Task: estimate the r²SCAN+rVV10 result for Ca3As4 (space group Fdd2) (at 300 K).
Answer: cutoff frequency for 50% of the phonon heat transport in 100 nm grains 47 cm-1 and cutoff frequency for 90% of the phonon heat transport in 100 nm grains 109 cm-1

Task: estimate the HSE06 result for tetragonal Cs₂K₂OBr₂ (space group I4/mmm).
Answer: calculated minimum direct band gap 2.51 eV and bandgap calculated with spin–orbit coupling (SOC) 2.50 eV

Q: What does r²SCAN+U give for Mn2FeCr3O8 (space group R-3m)?
A: The shear modulus μ is 64.6 GPa, the elastic modulus is 173 GPa, the Poisson's coefficient ν is 0.34, the density ρ is 4.91 g/cc, the bulk modulus −V(∂P/∂V) is 184 GPa and the universal elastic anisotropy (AU) is 0.44.

Q: What does r2SCAN give for Ba3GaO5 (space group I4/mcm)?
A: The volume per atom is 17.2 Å³ per atom.

Task: estimate the r2SCAN result for orthorhombic ZrTi₃Ru₄ (space group Pmmm).
Answer: Zr 4d PDOS at EF (states/eV/Zr atom) 0.19, Ti 3d PDOS at EF (states/eV/Ti atom) 0.28 and Ru 4d PDOS at EF (states/eV/Ru atom) 0.13

Q: What does r2SCAN give for amorphous Al0.7B0.3O1.29N0.14 on GaN (remark: a learned potential made the glass)?
A: The gate dielectric density is 2.446 g/cc and the ε_inf (insulator) is 2.492.

Q: What does HSE06 give for rhombohedral Co₄P₄Se₃S (space group R3) (remark: doubtful: it includes the strain energy of another functional's geometry)?
A: The enthalpy of mixing ΔH_mix from the P213 end members CoPS and CoPSe is 10.62 meV per atom.

Task: estimate the r2SCAN result for Y3Cu5 (space group Cmcm).
Answer: real permittivity ε′ at 633 nm -12 and ε2 at 633 nm 12

Task: estimate the SevenNet-0 (machine-learned potential) result for tetragonal Ta₇Mo (space group P4/mmm) (remark: without LO-TO splitting).
Answer: highest-frequency Γ mode without LO–TO splitting 123 cm-1

Q: What does HSE06 give for orthorhombic Ba₃PN (space group Pnma)?
A: The calculated electronic band gap is 0.95 eV.

Task: estimate the r2SCAN result for MgZr2In3 (space group Cmmm).
Answer: Mg-site Vzz 1.39 ×10²¹ V/m², asymmetry parameter η of the Mg EFG tensor 0.54, magnitude of CQ(Mg) 6.69 MHz, Mg NQR frequency ν_NQR (highest line) 1.91 MHz, Zr-site Vzz 3.80 ×10²¹ V/m² and asymmetry parameter η of the Zr EFG tensor 0.23

Q: What does r²SCAN+rVV10 give for a tetragonal CuAl₂(101)/monoclinic ZrO₂(111) junction (remark: this method failed a lab check: work of separation)?
A: The interfacial work of separation is 1.36 J/m^2.

Task: estimate the r²SCAN with HSE06 band edges result for the Sr vacancy in orthorhombic Sr₂ZrO₄ (space group Pbam).
Answer: spectral width of the emission at T = 300 K (e⁻ capture, initial q = -1) 0.69 eV

Q: What does r2SCAN give for orthorhombic Ta₅Mn₆Al (space group Immm)?
A: The μ0M is 0.12 T and the spin polarisation P(EF) is -79 %.

Q: What does r2SCAN give for tetragonal La₂Pt₄AuAl₃ (space group P4̄m2)?
A: The per-atom electron population of the occupied Au(5d) states is 9.6, the occupied Au 5d band center relative to the Fermi level is -4.91 eV, the per-atom electron population of the occupied Al(3p) states is 2.1 and the occupied Al 3p band center relative to the Fermi level is -3.46 eV.

Task: estimate the r2SCAN result for monoclinic AgSnF₅ (space group C2/c).
Answer: electron effective mass 0.53 mₑ